Simulation summary

Formula; Space group; Case; Method; Remark; Formation energy from the elements [eV per atom]; expt.
Ba2CuSi2O7; P-421m, #113; -; r2SCAN meta-GGA; -; -2.8; -
CaLaY2; R3m; -; r2SCAN meta-GGA; -; 0.1; -
MgMoRh2; P4/mmm, #123; -; HSE06 hybrid DFT; doubtful: it includes the strain energy of another functional's geometry; -0.4; -
Y0.125Gd0.875AlO3; Pnma, #62; random mixed crystal; r2SCAN meta-GGA; -; -3.6; -
Ba3Ir2O9; R-3c; -; r2SCAN meta-GGA; -; -1.9; -
PrNiC2; Amm2, #38; -; r2SCAN meta-GGA; -; -0.3; -
CsYCl2Br2; R3m, #160; -; r2SCAN meta-GGA; -; -2.3; -
La3Ru2Zn; P4/mmm, #123; -; r2SCAN meta-GGA; -; -0.2; -
La3Pt4Ge2; C2/m, #12; -; r2SCAN meta-GGA; -; -1.2; -
mercury sulfide; Pnma, #62; -; r2SCAN+D4; -; -0.2; HgS (P3121): formation enthalpy = -58.16 kJ/mol (298 K, red form)
Ca2Pd4P3; I-4m2, #119; -; r2SCAN meta-GGA; -; -1.0; -
BeZnGe2Sb4; I-42m; -; HSEsol; -; 0.0; -